Calculated properties

ScInSe2 [No. 160], In-on-Se antisite defect, 3a (0, 0, 0.6); r²SCAN+rVV10 with HSE06 band edges (remark: further charges may be stable); (1-/3-) charge transition level above the VBM: 0.10 eV; (1-/3-) charge transition level below the CBM: 0.29 eV
Cu2MgSiS4 [No. 31], Mg-on-Si antisite defect; r²SCAN with HSE06 band edges; (0/1-) charge transition level above the VBM: 0.18 eV; (0/1-) charge transition level below the CBM: 2.89 eV; (1-/2-) charge transition level above the VBM: 0.64 eV; (1-/2-) charge transition level below the CBM: 2.42 eV
Ag3P11 [No. 8], Si substitutional on P, 4b (0.33, 0.28, 0.27); r²SCAN with HSE06 band edges; (0/1-) charge transition level above the VBM: 0.04 eV; (0/1-) charge transition level below the CBM: 1.40 eV
lisiguangite (BiCuPtS3), Cu vacancy; r²SCAN with HSE06 band edges; (0/1-) charge transition level above the VBM: 0.01 eV; (0/1-) charge transition level below the CBM: 1.26 eV
MgZnO2 [R-3m], N on O's site; r²SCAN with HSE06 band edges; (1+/0) charge transition level above the VBM: 1.24 eV; (1+/0) charge transition level below the CBM: 3.23 eV; (0/1-) charge transition level above the VBM: 1.89 eV; (0/1-) charge transition level below the CBM: 2.58 eV
Mg2TeS [No. 156], H interstitial; r²SCAN+rVV10 with HSE06 band edges; (1+/1-) charge transition level above the VBM: 1.15 eV; (1+/1-) charge transition level below the CBM: 1.25 eV
NdBi2O4I [No. 123], Pb substitutional on Bi; r²SCAN with HSE06 band edges (remark: 4f levels left out); (0/1-) charge transition level above the VBM: 0.38 eV; (0/1-) charge transition level below the CBM: 1.67 eV
kermesite (Sb2OS2) [P-1], S on Sb's site, site 2i at 0.01 0.16 0.13; HSE06; (1+/1-) charge transition level above the VBM: 1.68 eV; (1+/1-) charge transition level below the CBM: 0.28 eV
ZnSO4 [No. 62], Cl substitutional on O, Wyckoff site 4c, atomic coordinates 0.13, 0.25, 0.77; HSE06 (remark: By its imaginary polar vibration the perfect crystal would distort at 0 K, and these numbers are for the undistorted form); (1+/1-) charge transition level above the VBM: 3.32 eV; (1+/1-) charge transition level below the CBM: 2.91 eV
Sr3(BO3)P [No. 194], Li substitutional on Sr, 4f (1/3, 2/3, z) with z = 0.6; r²SCAN with HSE06 band edges (remark: further charges may be stable); (0/1-) charge transition level above the VBM: 0.78 eV; (0/1-) charge transition level below the CBM: 2.13 eV
Li2ZnSnSe4 [No. 7], Al substitutional on Sn; r²SCAN with HSE06 band edges; (0/1-) charge transition level above the VBM: 0.60 eV; (0/1-) charge transition level below the CBM: 1.98 eV
Zn4B6O13 [I-43m], Li on Zn's site; DD-RSH-CAM (remark: further charges may be stable); (0/1-) charge transition level above the VBM: 2.40 eV; (0/1-) charge transition level below the CBM: 5.18 eV
Si2ON2 [No. 36], Ti substitutional on Si; r²SCAN with HSE06 band edges; (0/1-) charge transition level above the VBM: 4.65 eV; (0/1-) charge transition level below the CBM: 1.95 eV
Na2BeSiO4 [P21/c], interstitial O; HSE06; (1+/0) charge transition level above the VBM: 1.04 eV; (1+/0) charge transition level below the CBM: 5.49 eV; (0/1-) charge transition level above the VBM: 3.92 eV; (0/1-) charge transition level below the CBM: 2.60 eV; (1-/2-) charge transition level above the VBM: 4.36 eV; (1-/2-) charge transition level below the CBM: 2.16 eV
alpha-Al2O3, Nb substitutional on Al; HSE06; (2+/1+) charge transition level above the VBM: 3.33 eV; (2+/1+) charge transition level below the CBM: 4.76 eV; (1+/0) charge transition level above the VBM: 4.55 eV; (1+/0) charge transition level below the CBM: 3.54 eV; (0/1-) charge transition level above the VBM: 6.63 eV; (0/1-) charge transition level below the CBM: 1.46 eV
baddeleyite-type HfO2, Ta–Mg defect pair (Ta_{Hf}–Mg_{Hf}); HSE06; (1-/2-) charge transition level above the VBM: 5.04 eV; (1-/2-) charge transition level below the CBM: 0.65 eV; (2-/3-) charge transition level above the VBM: 5.62 eV; (2-/3-) charge transition level below the CBM: 0.07 eV